## orthorhombic SnO (Cmc2<sub>1</sub>, no. 36)
PBE+D3(BJ) results
unit cell volume (Z = 8): 280.2 Å³
volume per atom: 17.51 Å³

## hexagonal Zr<sub>2</sub>S (P6<sub>3</sub>/mmc, no. 194)
DFT-r2SCAN results
unit cell volume: 122.6 Å³
number of formula units Z: 2
volume per atom: 20.44 Å³